* hexagonal antiperovskite Ba3SbN [P63/mmc], self-trapped hole: r2SCAN+rVV10 (remark: no self-trapped carrier was found) trapping energy 0.00 eV